Crystal, Symmetry, Theory, Result
YbTl3, Pm-3m, r2SCAN, unit cell volume (4 atoms) 108.2 Å³; volume per atom 27.06 Å³
At2Br5Cl, Cm, PET-MAD-S 1.6+D3(BJ) (machine-learned potential), unit cell volume 558.7 Å³; number of formula units Z 2
Ba4ZnGaN4, I41/amd, r2SCAN+rVV10, unit cell volume (40 atoms) 884.4 Å³
Ag2Sb2MnSe6, C2/m, HSE06, unit cell volume 529.4 Å³; number of atoms in the cell 22
GaAl2Bi3, Pmn21, PET-OMat-S (machine-learned potential), unit cell volume (Z = 2) 404.5 Å³
HgZnAg2Pd4, P4/mmm, LDA, unit cell volume (8 atoms) 120.3 Å³; volume per atom 15.03 Å³
PtRuTa2, Cmmm, PBEsol, unit cell volume 251.6 Å³; number of formula units Z 4
Ag6CuCo5, Cmmm, HSE06, unit cell volume 369.1 Å³; number of atoms in the cell 24
W14Na5O44, P-1, r2SCAN+U, unit cell volume (Z = 1) 849.9 Å³; volume per atom 13.49 Å³
Pd4B, I4_1/amd, r2SCAN, unit cell volume (Z = 4) 274.2 Å³
Ba2H7B, P3m1, r2SCAN, unit cell volume (Z = 1) 131.3 Å³
LiAcCrH6, P-6m2, r2SCAN, unit cell volume 91.17 Å³; number of atoms in the cell 9
HgCsF, P4/nmm, PET-MAD-S 1.6 (machine-learned potential), unit cell volume 174.9 Å³; number of atoms in the cell 6; volume per atom 29.15 Å³
AlOs2, I4/mmm, r2SCAN, unit cell volume (6 atoms) 82.08 Å³
Ti2VHfSi4, Pmm2, PBE, unit cell volume (8 atoms) 122.7 Å³
Zn3Hg2Se3Te2, Cm, r2SCAN, unit cell volume 550.3 Å³; number of formula units Z 2
Rh, Fm-3m, r2SCAN, unit cell volume (4 atoms) 54.85 Å³; volume per atom 13.71 Å³
Lu4Zr3O12, P-1, r2SCAN, unit cell volume 243.6 Å³; number of formula units Z 1
ZnMg2F6, I4_1/amd, PBE, unit cell volume (Z = 4) 465.8 Å³
Gd4Li4Rb2S9, C2/m, r2SCAN, unit cell volume 889.2 Å³; number of atoms in the cell 38
CsYS2, R-3m, PET-OMAD-S (machine-learned potential), "unit cell volume (hexagonal axes, Z = 3) 334.6 Å³; volume per atom 27.88 Å³"
TaCu2N2Br, P-6m2, SevenNet-l3i5 (machine-learned potential), unit cell volume (6 atoms) 79.97 Å³
RhV3Hf2, R-3m, HSE06, unit cell volume (hexagonal axes) 288.5 Å³; number of atoms in the cell 18
InPSe2S2, P-4, r2SCAN+rVV10, unit cell volume (12 atoms) 310.7 Å³; volume per atom 25.89 Å³